HgMnS2 [I-42d] by r2SCAN+rVV10 -> unit cell volume 370.2 Å³, number of atoms in the cell 16
TaV3Cr2Co2 [I4mm] by PET-OMat-S (machine-learned potential) -> unit cell volume (16 atoms) 204.9 Å³